DFT results

Calculations on Sc7C2O6 (R-3m) with r2SCAN meta-GGA yield a volume of the unit cell (hexagonal axes) of 522.4 Å³, a number of atoms in the cell of 45 and a volume per atom of 11.61 Å³.